r2SCAN predicts that BaCuO2 [Cmcm] has a volume of the conventional unit cell of 263.5 Å³ and a number of atoms in the cell of 16. r2SCAN gives MoAc6O12 [R-3] a volume of the conventional unit cell (hexagonal axes, Z = 3) of 1003 Å³. r2SCAN predicts that HfZrN2 [P4/mmm] has a volume of the conventional unit cell of 47.28 Å³ and a number of formula units Z of 1. r2SCAN predicts that BaCuSn2 [Cmmm] has a volume of the conventional unit cell (Z = 4) of 443.4 Å³. r2SCAN predicts that Zr2B2Cl [P63/mmc] has a volume of the conventional unit cell of 137.0 Å³ and a number of formula units Z of 2. Stillinger-Weber (force field) gives Cd3HgS3Se [Pm] a volume of the conventional unit cell of 204.9 Å³, a number of atoms in the cell of 8 and a volume per atom of 25.62 Å³. PBEsol predicts that zeta-Zn13Cr has a volume of the conventional unit cell of 397.5 Å³ and a number of formula units Z of 2. r2SCAN+U predicts that TcCu2O3 [P63/mcm] has a volume of the conventional unit cell of 291.8 Å³ and a number of atoms in the cell of 24. r2SCAN gives Sr3Al2O6 [R-3c] a volume of the conventional unit cell (hexagonal axes, Z = 18) of 3037 Å³ and a volume per atom of 15.34 Å³. r2SCAN+rVV10 predicts that C8H7BrO3 [P21/c] has a volume of the conventional unit cell (Z = 4) of 779.8 Å³. CHGNet 0.3.0 (machine-learned potential) predicts that V3TiO8 [P2/m] has a volume of the conventional unit cell of 124.9 Å³ and a number of atoms in the cell of 12. Stillinger-Weber (force field) gives cubic CdSe [F-43m] a volume of the conventional unit cell (8 atoms) of 221.5 Å³. r2SCAN predicts that Pt2Ir3Co2 [Cmmm] has a volume of the conventional unit cell (Z = 2) of 194.3 Å³. vdW-DF-C09 predicts that TiZrPb2O6 [P4mm] has a volume of the conventional unit cell of 135.0 Å³ and a number of atoms in the cell of 10. r2SCAN predicts that InTe-II has a volume of the conventional unit cell (8 atoms) of 241.7 Å³. PET-OMat-S (machine-learned potential) predicts that ZrHfWO6 [P312] has a volume of the conventional unit cell of 112.2 Å³ and a number of formula units Z of 1. PBEsol predicts that Cd2STe [P4/mmm] has a volume of the conventional unit cell of 94.62 Å³ and a number of formula units Z of 1. PBE+U predicts that Au7Eu3B2 [P63/mmc] has a volume of the conventional unit cell (24 atoms) of 477.4 Å³ and a volume per atom of 19.89 Å³. r2SCAN+rVV10 gives Pt2SiP2Se [Pca21] a volume of the conventional unit cell (Z = 4) of 396.5 Å³ and a volume per atom of 16.52 Å³. SevenNet-l3i5 (machine-learned potential) gives Ru4Cs2As3P [Amm2] a volume of the conventional unit cell of 494.2 Å³ and a number of formula units Z of 2. LDA predicts that 1T-ZrTe2 [P-3m1] has a volume of the conventional unit cell (3 atoms) of 84.58 Å³. HSE06 gives ZrCaB4 [P6/mmm] a volume of the conventional unit cell (6 atoms) of 66.80 Å³. BEEF-vdW predicts that Zr2TeSe [Amm2] has a volume of the conventional unit cell of 535.8 Å³, a number of formula units Z of 6 and a volume per atom of 22.32 Å³. r2SCAN+rVV10 gives CsMgFeS3 [Ama2] a volume of the conventional unit cell (Z = 4) of 649.9 Å³ and a volume per atom of 27.08 Å³.